Computed values

Formula & Space group & System & Functional & Remark & Result \\
\hline
Cd$_4$Te$_3$Se & P$\bar{4}$3m, #215 & vacancy on the Te sublattice, under the most favorable growth conditions for the defect & r2SCAN+rVV10 with HSE06 band edges & further charges may be stable & charge-state +2 formation energy (E$_F$ at the VB maximum) 0.15 eV; charge-state +1 formation energy (E$_F$ at the VB maximum) 1.42 eV; charge-state 0 formation energy (E$_F$ at the VB maximum) 1.81 eV \\
Cu$_3$P$_8$S$_6$Cl$_3$ & Pnma, #62 & - & r2SCAN & - & 3d orbital population per Cu atom (occupied states) 9.7; normalized first moment of the occupied Cu 3d projected density of states about the VBM -1.74 eV; 3p orbital population per P atom (occupied states) 3.2; 3p orbital population per S atom (occupied states) 4.3; 3p orbital population per Cl atom (occupied states) 5.6; normalized first moment of the occupied Cl 3p projected density of states about the VBM -2.86 eV \\